r2SCAN predicts that monoclinic Nb2Ta2CN3 (Cm, No. 8) (under uniaxial strain of -3% in the [100] direction, other dimensions fixed) (remark: doubtful) has an elastic strain energy of 20.66 meV per atom.

r2SCAN gives wurtzite InP (P63mc, No. 186) (under uniaxial strain of -0.8% in the [11-20] direction) an elastic strain energy of 0.481 meV per atom and a uniaxial stress (tension positive) of -0.752 GPa.